First-principles data

Within DFT (PBEsol), tetragonal Al2CuTi [No. 123] is found to have a θD^el of 558.6 K.

Within DFT (PBEsol), In3Se4 [C2/m] is found to have a θD^el of 195.6 K.

Within r2SCAN meta-GGA, orthorhombic NiRu5W2 [No. 38] is found to have a θD^el of 477.3 K.

Within HSE06 hybrid DFT, tetragonal Ni2RuFeY4 [No. 139] is found to have a θD^el of 352.6 K.

triclinic ordered In0.25Ga0.75Sb0.25As0.75 [No. 1] was studied in DFT (PBEsol), where its θD^el equals 279.0 K.

Within DFT (PBEsol), trigonal ordered Hg0.25Mg0.75S0.5Te0.5 [No. 156] is found to have a θD^el of 195.3 K.

When Ti0.75Mo0.25 (alloy, bcc (β), Im-3m) is measured, the Debye temperature is 320 K (calorimetric, low-temperature specific heat). Ti3Mo [Cmcm] was studied in EAM (force field), where its θD^el equals 391.6 K.

Within DFT (PBEsol), orthorhombic HfSc2N2 [No. 71] is found to have a θD^el of 541.1 K.